Calculated properties

Formula	Theory	Remark	Allen-Feldman thermal conductivity (100 K) [W/(m K)]	Allen-Feldman thermal conductivity (150 K) [W/(m K)]	Allen-Feldman thermal conductivity (200 K) [W/(m K)]	Allen-Feldman thermal conductivity (250 K) [W/(m K)]	Allen-Feldman thermal conductivity (400 K) [W/(m K)]	Allen-Feldman thermal conductivity (500 K) [W/(m K)]
IGZO glass (In:Ga:Zn = 76:18:6)	r2SCAN+rVV10	a learned potential made the glass; this method failed its lab check; its conductivities tend to be low	0.447	0.579	0.668	0.730	0.822	0.850
amorphous La53Ti47 oxide	r2SCAN+rVV10	a learned potential made the glass; this method failed its lab check; its conductivities tend to be low	0.398	0.547	0.656	0.733	0.857	0.895